Calculated properties

Al2 Ni8 P1 (Immm) | r2SCAN meta-GGA | interband imaginary permittivity ε″ at 3 eV 9.4 | interband imaginary permittivity ε″ at 5 eV 7.0
AuP3 (Pmmn) | r2SCAN meta-GGA | interband imaginary permittivity ε″ at 0.5 eV 40 | interband imaginary permittivity ε″ at 0.75 eV 22 | interband imaginary permittivity ε″ at 1 eV 15 | interband imaginary permittivity ε″ at 1.25 eV 8.1 | interband imaginary permittivity ε″ at 1.5 eV 6.3 | interband imaginary permittivity ε″ at 2 eV 8.1